Simulation summary

formula; symmetry; method; calculated Eg [eV]
BaGa2Ge2; P-3m1; HSE06; 0.00